Compound  Symmetry  Theory  Remark  Result
Am(NO₃)(SO₄)·3H₂O  P2₁/m  r2SCAN+rVV10  -  magnetic moment 6.00 μB/formula unit
CuFeF₆  P4₂nm  DFT-r2SCAN  -  net magnetic moment per formula unit 3.00 μB
LuBiS₃  Pnma  DFT-r2SCAN  -  magnetic moment 0.00 μB/formula unit
L12 Ni₃Pd  -  MGGAC  -  net moment 2.69 μB/formula unit
Ti₁₅WS₃₂  R-3m  DFT-r2SCAN  the magnetic order is undecided  net magnetic moment per formula unit 1.21 μB
ScAl4Bi  I4/mmm  r2SCAN+rVV10  -  magnetic moment 0.00 μB/formula unit
Ca₂Mn₆As₅  I4/mmm  DFT-PBE  another spin order may be lower  magnetic moment 12.73 μB per formula unit
Hf₃CAs  Cmcm  DFT-r2SCAN  -  net magnetic moment 0.00 μB/formula unit